compound  symmetry  system  method  result
MgBeCd4Se2Te4  C2, monoclinic  +1% uniaxial strain along [010]  PET-MAD-S 1.6 (machine-learned potential)  energy difference ΔE with respect to the unstrained lattice 0.283 meV/atom; uniaxial tensile stress (negative in compression) 0.300 GPa
Cd5ZnS2Te4  Cm, monoclinic  +3% biaxial strain in the (001) plane, other dimensions held  PET-OMat-S (machine-learned potential)  energy difference ΔE with respect to the unstrained lattice 15.51 meV/atom; average in-plane stress (tensile positive) 2.467 GPa